First-principles data

Task: estimate the PBEsol result for monoclinic InGa2Al2As5 (Cm, monoclinic).
Answer: unit cell volume 385.8 Å³ and number of formula units Z 2

Task: estimate the HSE06 result for tetragonal TaNbCu3Al3 (P4mm, tetragonal).
Answer: unit cell volume (8 atoms) 118.3 Å³

Task: estimate the r2SCAN result for AlGaP2Te4Se4 (P1).
Answer: unit-cell volume 367.0 Å³ and number of formula units Z 1

Task: estimate the r2SCAN result for hexagonal antiperovskite Ba3SbN (P6_3/mmc, hexagonal).
Answer: volume of the unit cell (10 atoms) 333.5 Å³

Task: estimate the RPBE result for Heusler FeCo2Ge.
Answer: cell volume V (16 atoms) 194.8 Å³

Q: What does r2SCAN give for rhombohedral ZnGeN2 (R3m, rhombohedral)?
A: The volume of the conventional unit cell (hexagonal axes, 12 atoms) is 138.4 Å³.

Q: What does PBE give for Co2Si (Fm-3m)?
A: The unit-cell volume is 146.6 Å³ and the number of atoms in the cell is 12.

Q: What does WC give for orthorhombic Cu2SnTe3 (Imm2, orthorhombic)?
A: The conventional cell volume (Z = 2) is 345.6 Å³.

Q: What does r²SCAN+rVV10 give for trigonal KAsTeO6 (P312, trigonal)?
A: The conventional cell volume is 129.2 Å³ and the number of atoms in the cell is 9.

Task: estimate the r2SCAN result for orthorhombic Ga2Te3 (Imm2, orthorhombic).
Answer: cell volume V 322.8 Å³, number of formula units Z 2 and volume per atom 32.28 Å³

Task: estimate the r²SCAN+rVV10 result for orthorhombic AuAlTe2 (Pccm, orthorhombic).
Answer: volume of the conventional unit cell (Z = 2) 248.0 Å³

Task: estimate the r²SCAN+rVV10 result for triclinic WZn3As4 (P-1, triclinic).
Answer: volume of the conventional unit cell 1166 Å³ and number of atoms in the cell 64

Q: What does r²SCAN+rVV10 give for monoclinic Cs2CdGeSe4 (C2/c, monoclinic)?
A: The unit cell volume is 2159 Å³ and the number of atoms in the cell is 64.

Task: estimate the PBEsol result for tetragonal AcAgOSe (P4/nmm, tetragonal).
Answer: unit cell volume 163.1 Å³ and number of formula units Z 2

Q: What does r²SCAN+rVV10 give for tetragonal NdPd3H4 (P-42_1m, tetragonal)?
A: The unit-cell volume (32 atoms) is 344.3 Å³.

Task: estimate the SevenNet-0 (machine-learned potential) result for monoclinic Mg3CdH2F6 (C2/m, monoclinic).
Answer: cell volume V 316.7 Å³, number of atoms in the cell 24 and volume per atom 13.20 Å³